Calculated properties

r2SCAN+rVV10 predicts that a neutral Pd vacancy (site 3 of 4) in MnPd$_9$Ga$_2$ [P4/mmm] (supercell of 48 atoms) (remark: not the ground state; doubtful) has a net spin moment of the cell of 17.98 μB.
mBJ predicts that a neutral Mg vacancy (5-fold site) in Mg2CuTeO6 [P1] (30-atom cell) has a net spin moment of the cell of 3 μB and a largest spin moment on one atom of 1.105 μB.